First-principles data

Formula & Space group & Theory & Remark & Magnetic moment [μB/formula unit] \\
\hline
Ra3GaN3 & Pnma & r2SCAN & - & 0.00 \\
wurtz-kesterite Ag2ZnSiS4 & - & HSEsol & - & 0.00 \\
Hg3Ge20Si3 & Pm-3n & r2SCAN & - & 0.00 \\
La2Ti2O5Se2 & I4/mmm & HSE06 & - & 0.00 \\
NbVO4 & Pna2_1 & r²SCAN+rVV10 & - & 2.00 \\
CsDyO2 & P63/mmc & r2SCAN & 4f moments left out & 0.00 \\
Al3PSe3 & C222_1 & r2SCAN & - & 0.00 \\
BaSiP2 & I-42d & r2SCAN & - & 0.00 \\
GdSn2TaV8O28 & P2_1/c & r2SCAN & the magnetic order is undecided & 7.00 \\
CoGe & Pnma & r2SCAN & - & 0.00 \\
CrPtPdNi & P2/m & r²SCAN+rVV10 & not the ground state & 4.45 \\
TaVSe4 & P2/m & MS1 & another spin order may be lower & 1.76 \\
Ti5C3O2 & R-3m & r2SCAN & - & 0.00 \\
B2AsN & I-42d & r2SCAN & - & 0.00 \\
WGe2 & Pnma & r2SCAN & - & 0.00 \\
Cs2Ga2O(BO3)2 & P2_1/c & r2SCAN & - & 0.00 \\
FeUSe3 & Cmcm & r2SCAN & - & 0.00 \\
ScGa2CrSe6 & Pmn21 & r²SCAN+rVV10 & - & 0.00 \\
CuB2O4 & C2/c & HSE06 & not the ground state & 1.00 \\
BiPt2TeBr2 & Pmmm & r²SCAN+rVV10 & - & 0.00 \\
Sc3CrO6 & R-3 & vdW-DF-cx & - & 3.0 \\
HfNiBi & Pmma & r2SCAN & - & 0.00 \\
TlFe(CO3)(SeO3) & R3 & r²SCAN+U+rVV10 & - & 0.00 \\
In(HCO2)2(OH) & I-42d & r2SCAN & - & 0.00 \\